When a (100) film of NbRh5 (about 8 Å thick, with Hf for the outermost Nb) is calculated with PBEsol+DMFT, the electronic heat capacity coefficient γ is 24.402 mJ/(mol K²). When monoclinic ZrTiSe4 (P2/m, no. 10) (uniaxial [010] strain of -3%) is calculated with PBEsol+DMFT, the electronic heat capacity coefficient γ is 1.482 mJ/(mol K²). We ran PBEsol+DMFT on tetragonal Fe3B (I-42m, no. 121) (+3% biaxial strain in (001), no Poisson relaxation) and found that its electronic heat capacity coefficient γ is 58.32 mJ/(mol K²). When rhombohedral PdZnO2 (R-3m, no. 166) is calculated with PBEsol+DMFT, the electronic heat capacity coefficient γ is 6.552 mJ/(mol K²). When tetragonal V2N (P42/mnm, no. 136) is calculated with PBEsol+DMFT, the electronic heat capacity coefficient γ is 9.177 mJ/(mol K²). We ran PBEsol+DMFT on hexagonal V2ZnN (P63/mmc, no. 194) and found that its electronic heat capacity coefficient γ is 9.304 mJ/(mol K²). We ran PBEsol+DMFT on hexagonal MnB2 (P63/mmc, no. 194) and found that its electronic heat capacity coefficient γ is 11.106 mJ/(mol K²). In experiments on MnB2 (P6/mmm), the Sommerfeld coefficient is 2.799 mJ/(mol K²). We ran PBEsol+DMFT on tetragonal CaRhAl4Si2 (P4/mmm, no. 123) and found that its electronic heat capacity coefficient γ is 3.528 mJ/(mol K²). When tetragonal Nb8Co (I4/mmm, no. 139) is calculated with PBEsol+DMFT, the electronic heat capacity coefficient γ is 21.753 mJ/(mol K²). When trigonal Y3Co2(0001) (P-3m1, no. 164) (11.6 Å thin film) is calculated with PBEsol+DMFT, the electronic heat capacity coefficient γ is 11.580 mJ/(mol K²). When monoclinic Cd4Cu2S5O (C2/m, no. 12) (under an applied pressure of 2.5 GPa) is calculated with PBEsol+DMFT, the electronic heat capacity coefficient γ is 2.02 mJ/(mol K²). We ran PBEsol+DMFT on hexagonal Ti6CoS2 (P-62m, no. 189) (strained +5.4% in shear between [0001] and [1-100]) and found that its electronic heat capacity coefficient γ is 17.532 mJ/(mol K²). When orthorhombic NiPd4In (Cmmm, no. 65) is calculated with PBEsol+DMFT, the electronic heat capacity coefficient γ is 31.584 mJ/(mol K²). When W2NbAl5 (I4/mmm) is calculated with PBEsol+DMFT, the electronic heat capacity coefficient γ is 10.952 mJ/(mol K²). We ran PBEsol+DMFT on orthorhombic CoSi2 (Pnnm, no. 58) and found that its electronic heat capacity coefficient γ is 3.549 mJ/(mol K²). Experiment gives CoSi2 (Fm-3m) a Sommerfeld coefficient of 3.69 mJ/(mol K²) (low-temperature specific heat). We ran PBEsol+DMFT on cubic Hf2Rh6C (Fm-3m, no. 225) and found that its electronic heat capacity coefficient γ is 17.973 mJ/(mol K²). When tetragonal CoNi4 (I4/mmm, no. 139) (same cell size and shape as RhNi4) is calculated with PBEsol+DMFT, the electronic heat capacity coefficient γ is 135.75 mJ/(mol K²). We ran PBEsol+DMFT on hexagonal RuIr3 (P-6m2, no. 187) and found that its electronic heat capacity coefficient γ is 11.280 mJ/(mol K²). We ran PBEsol+DMFT on CoAl2Si (P63/mmc) and found that its electronic heat capacity coefficient γ is 4.324 mJ/(mol K²). When the (110) surface of Ti4CoAg (P4/mmm) (8.3 Å film) is calculated with PBEsol+DMFT, the electronic heat capacity coefficient γ is 32.154 mJ/(mol K²). We ran PBEsol+DMFT on the (100) surface of ErFe2Si2 (I4/mmm) (7.8 Å film) and found that its electronic heat capacity coefficient γ is 49.980 mJ/(mol K²). When RhAu3Cu4 (I4/mmm) is calculated with PBEsol+DMFT, the electronic heat capacity coefficient γ is 5.816 mJ/(mol K²). We ran PBEsol+DMFT on NiAgCu6 (Pmm2) (+2% biaxial strain in the (010) plane) and found that its electronic heat capacity coefficient γ is 10.376 mJ/(mol K²). We ran PBEsol+DMFT on D022 NbPd3 (I4/mmm, no. 139) (-1.2% (001) biaxial strain) and found that its electronic heat capacity coefficient γ is 5.400 mJ/(mol K²). We ran PBEsol+DMFT on V2FeRu (Pmma) (2 + 2 superlattice) and found that its electronic heat capacity coefficient γ is 37.020 mJ/(mol K²). We ran PBEsol+DMFT on Zr2NbAu (P4/mmm) and found that its electronic heat capacity coefficient γ is 10.148 mJ/(mol K²). We ran PBEsol+DMFT on orthorhombic HfNb11(010) (Cmmm, no. 65) (7.0 Å thin film) and found that its electronic heat capacity coefficient γ is 42.12 mJ/(mol K²). When orthorhombic Co6Sn5Al (Cmmm, no. 65) (+3.6% (010) biaxial strain) is calculated with PBEsol+DMFT, the electronic heat capacity coefficient γ is 75.40 mJ/(mol K²). We ran PBEsol+DMFT on the (101) surface of TiAu2 (I4/mmm) (12.7 Å film) and found that its electronic heat capacity coefficient γ is 17.643 mJ/(mol K²). When cubic RuPdGaAl (F-43m, no. 216) is calculated with PBEsol+DMFT, the electronic heat capacity coefficient γ is 3.660 mJ/(mol K²). We ran PBEsol+DMFT on fcc Rh (uniaxial [110] strain of +2%) and found that its electronic heat capacity coefficient γ is 3.790 mJ/(mol K²). In experiments on unstrained Rh (fcc, Fm-3m), the Sommerfeld coefficient is 4.7 mJ/(mol K²). We ran PBEsol+DMFT on W2Ti2S7Se (P3m1) and found that its electronic heat capacity coefficient γ is 5.39 mJ/(mol K²).